Simulation summary

formula; symmetry; functional; result
BaPd5Si2; Immm; r2SCAN; "unscreened plasma energy of free electrons 4.03 eV; least unscreened plasma energy over polarisations 3.32 eV; lowest plasmon 19.14 eV; plasmonic quality −ε1/ε2 at 633 nm 0.12; sunlight absorbed by an opaque piece 43 %; daylight through a 10 nm film 29 %"
Nb5Pt4Zn; P4/mmm; r2SCAN; "unscreened plasma energy of free electrons 5.74 eV; least unscreened plasma energy over polarisations 3.92 eV; lowest plasmon 13.99 eV; plasmonic quality −ε1/ε2 at 633 nm 0.22; sunlight absorbed by an opaque piece 37 %; daylight through a 10 nm film 17 %"
ScZr9In2; P4/mmm; r2SCAN; "unscreened plasma energy of free electrons 2.65 eV; least unscreened plasma energy over polarisations 2.29 eV; lowest plasmon 15.79 eV; plasmonic quality −ε1/ε2 at 633 nm 0.28; sunlight absorbed by an opaque piece 37 %; daylight through a 10 nm film 24 %"
Pd8B2As; C2/m; r2SCAN; "unscreened plasma energy of free electrons 4.45 eV; least unscreened plasma energy over polarisations 3.77 eV; plasmonic quality −ε1/ε2 at 633 nm 0.04; sunlight absorbed by an opaque piece 41 %; daylight through a 10 nm film 29 %; width of hyperbolic range 0.00 eV"
SrCa2N; R-3m; r2SCAN+rVV10; "unscreened plasma energy of free electrons 2.74 eV; least unscreened plasma energy over polarisations 1.26 eV; lowest plasmon 4.55 eV; interband onset 0.44 eV; width of clear window above plasmon 0.00 eV; plasmonic quality −ε1/ε2 at 633 nm 0.42"
MgTiIrCu; F-43m; r2SCAN; "unscreened plasma energy of free electrons 4.53 eV; lowest plasmon 14.20 eV; sunlight absorbed by an opaque piece 45 %; daylight through a 10 nm film 25 %; mean interband ε2 from 800 to 2500 nm 30"
Ag2ZnGa8; C2/m; r2SCAN; "unscreened plasma energy of free electrons 5.85 eV; least unscreened plasma energy over polarisations 5.14 eV; lowest plasmon 13.03 eV; plasmonic quality −ε1/ε2 at 633 nm 0.65; sunlight absorbed by an opaque piece 24 %; daylight through a 10 nm film 13 %"
La3Pt2AgIn3; P-62m; r2SCAN; "unscreened plasma energy of free electrons 3.35 eV; least unscreened plasma energy over polarisations 2.26 eV; lowest plasmon 12.05 eV; plasmonic quality −ε1/ε2 at 633 nm 0.34; sunlight absorbed by an opaque piece 42 %; daylight through a 10 nm film 28 %"
Mn2CoB2; P4/mbm; r2SCAN; "unscreened plasma energy of free electrons 3.25 eV; lowest plasmon 23.52 eV; sunlight absorbed by an opaque piece 43 %; daylight through a 10 nm film 23 %; width of hyperbolic range 0.00 eV; mean interband ε2 from 800 to 2500 nm 41"
Ca5Zn4In; P4/mmm; r2SCAN; "unscreened plasma energy of free electrons 5.90 eV; least unscreened plasma energy over polarisations 5.36 eV; lowest plasmon 11.51 eV; plasmonic quality −ε1/ε2 at 633 nm 0.28; sunlight absorbed by an opaque piece 31 %; daylight through a 10 nm film 36 %"
V3GeC; Cmcm; r2SCAN; "unscreened plasma energy of free electrons 3.10 eV; least unscreened plasma energy over polarisations 2.41 eV; lowest plasmon 20.98 eV; plasmonic quality −ε1/ε2 at 633 nm 0.10; sunlight absorbed by an opaque piece 42 %; daylight through a 10 nm film 25 %"
MgPd14In; P4/mmm; r2SCAN; "unscreened plasma energy of free electrons 4.74 eV; least unscreened plasma energy over polarisations 4.20 eV; plasmonic quality −ε1/ε2 at 633 nm 0.68; sunlight absorbed by an opaque piece 29 %; daylight through a 10 nm film 25 %; width of hyperbolic range 0.00 eV"
YZrPd2; P4/mmm; r2SCAN; "unscreened plasma energy of free electrons 5.10 eV; least unscreened plasma energy over polarisations 4.25 eV; lowest plasmon 11.26 eV; plasmonic quality −ε1/ε2 at 633 nm 0.41; sunlight absorbed by an opaque piece 42 %; daylight through a 10 nm film 42 %"
YNiP; P-6m2; r2SCAN; "unscreened plasma energy of free electrons 4.15 eV; least unscreened plasma energy over polarisations 3.67 eV; lowest plasmon 16.97 eV; plasmonic quality −ε1/ε2 at 633 nm 0.27; sunlight absorbed by an opaque piece 52 %; daylight through a 10 nm film 46 %"
Y2Pt2Au; P4/mbm; r2SCAN; "unscreened plasma energy of free electrons 4.14 eV; least unscreened plasma energy over polarisations 4.02 eV; lowest plasmon 11.31 eV; plasmonic quality −ε1/ε2 at 633 nm 0.17; sunlight absorbed by an opaque piece 41 %; daylight through a 10 nm film 34 %"
Sr2Au4Zn3Al; P-4m2; r2SCAN; "unscreened plasma energy of free electrons 4.65 eV; least unscreened plasma energy over polarisations 3.56 eV; lowest plasmon 8.52 eV; plasmonic quality −ε1/ε2 at 633 nm 0.84; sunlight absorbed by an opaque piece 28 %; daylight through a 10 nm film 28 %"
BaPd4Si2; P42/mnm; r2SCAN; "unscreened plasma energy of free electrons 3.92 eV; least unscreened plasma energy over polarisations 3.39 eV; lowest plasmon 15.29 eV; plasmonic quality −ε1/ε2 at 633 nm 0.38; sunlight absorbed by an opaque piece 41 %; daylight through a 10 nm film 33 %"
HfCoZn; Cmcm; r2SCAN; "unscreened plasma energy of free electrons 4.59 eV; least unscreened plasma energy over polarisations 3.42 eV; lowest plasmon 15.40 eV; sunlight absorbed by an opaque piece 43 %; daylight through a 10 nm film 20 %; width of hyperbolic range 0.00 eV"
Y3InO; C2/c; r2SCAN; "unscreened plasma energy of free electrons 2.28 eV; least unscreened plasma energy over polarisations 1.54 eV; lowest plasmon 12.60 eV; sunlight absorbed by an opaque piece 49 %; daylight through a 10 nm film 33 %; width of hyperbolic range 0.00 eV"
Pr12Re5C15; P-62m; r2SCAN; "unscreened plasma energy of free electrons 1.17 eV; least unscreened plasma energy over polarisations 0.90 eV; lowest plasmon 13.11 eV; sunlight absorbed by an opaque piece 57 %; daylight through a 10 nm film 31 %; width of hyperbolic range 0.00 eV"
Ag2ZnAl3; P63/mmc; r2SCAN; "unscreened plasma energy of free electrons 6.38 eV; least unscreened plasma energy over polarisations 5.34 eV; lowest plasmon 13.07 eV; plasmonic quality −ε1/ε2 at 633 nm 1.0; sunlight absorbed by an opaque piece 20 %; daylight through a 10 nm film 14 %"
Rb6Au2OF; R-3m; r2SCAN+rVV10; "unscreened plasma energy of free electrons 1.59 eV; least unscreened plasma energy over polarisations 1.01 eV; lowest plasmon 1.41 eV; width of clear window above plasmon 0.46 eV; sunlight absorbed by an opaque piece 77 %; daylight through a 10 nm film 90 %"
Pd7O8; Pm-3; r2SCAN; "unscreened plasma energy of free electrons 2.45 eV; sunlight absorbed by an opaque piece 57 %; daylight through a 10 nm film 29 %; mean interband ε2 from 800 to 2500 nm 10"
CeEu2Si4; Immm; r2SCAN; "unscreened plasma energy of free electrons 2.22 eV; least unscreened plasma energy over polarisations 1.59 eV; lowest plasmon 13.99 eV; sunlight absorbed by an opaque piece 52 %; daylight through a 10 nm film 34 %; width of hyperbolic range 0.00 eV"
ScTaNi4Al2; P4/mmm; r2SCAN; "unscreened plasma energy of free electrons 4.17 eV; lowest plasmon 16.05 eV; sunlight absorbed by an opaque piece 48 %; daylight through a 10 nm film 29 %; width of hyperbolic range 0.00 eV; mean interband ε2 from 800 to 2500 nm 28"
Mg6Zn2Sn; Immm; r2SCAN; "unscreened plasma energy of free electrons 5.34 eV; least unscreened plasma energy over polarisations 4.65 eV; lowest plasmon 11.82 eV; plasmonic quality −ε1/ε2 at 633 nm 1.1; sunlight absorbed by an opaque piece 20 %; daylight through a 10 nm film 16 %"
NiPt3Ag2; P-3m1; r2SCAN; "unscreened plasma energy of free electrons 6.85 eV; least unscreened plasma energy over polarisations 5.50 eV; lowest plasmon 22.32 eV; plasmonic quality −ε1/ε2 at 633 nm 0.76; sunlight absorbed by an opaque piece 29 %; daylight through a 10 nm film 29 %"
HfPd5Si; P4/mmm; r2SCAN; "unscreened plasma energy of free electrons 3.01 eV; least unscreened plasma energy over polarisations 2.88 eV; sunlight absorbed by an opaque piece 45 %; daylight through a 10 nm film 13 %; width of hyperbolic range 0.00 eV; mean interband ε2 from 800 to 2500 nm 19"
Nb2GaAl; P21/m; r2SCAN; "unscreened plasma energy of free electrons 3.22 eV; least unscreened plasma energy over polarisations 2.97 eV; lowest plasmon 18.24 eV; sunlight absorbed by an opaque piece 45 %; daylight through a 10 nm film 24 %; width of hyperbolic range 0.00 eV"
CrRh7; Fm-3m; r2SCAN; "unscreened plasma energy of free electrons 8.28 eV; lowest plasmon 9.19 eV; plasmonic quality −ε1/ε2 at 633 nm 1.1; sunlight absorbed by an opaque piece 19 %; daylight through a 10 nm film 13 %; mean interband ε2 from 800 to 2500 nm 67"
CuAl2Se4; P-42m; r2SCAN; "unscreened plasma energy of free electrons 2.53 eV; least unscreened plasma energy over polarisations 1.22 eV; lowest plasmon 1.44 eV; width of clear window above plasmon 0.00 eV; sunlight absorbed by an opaque piece 74 %; daylight through a 10 nm film 89 %"
MgAg9In2; P4/mmm; r2SCAN; "unscreened plasma energy of free electrons 7.34 eV; least unscreened plasma energy over polarisations 6.41 eV; plasmonic quality −ε1/ε2 at 633 nm 3.2; sunlight absorbed by an opaque piece 16 %; daylight through a 10 nm film 45 %; width of hyperbolic range 0.00 eV"